Simulation summary

MACE-MPA-0 (machine-learned potential) predicts that ScMn3Pb2 [P-3m1] (remark: not the ground state) has a volume of the conventional unit cell (6 atoms) of 117.7 Å³. DFT-r2SCAN gives beta-uranium disilicide a volume of the conventional unit cell (Z = 1) of 55.71 Å³ and a volume per atom of 18.57 Å³. DFT-r2SCAN predicts that MgZrCoRh [P-42m] has a conventional cell volume of 246.4 Å³ and a number of formula units Z of 4. DFT-r2SCAN gives Sc₆Ru₅Ag [Immm] a cell volume V of 401.8 Å³ and a number of formula units Z of 2.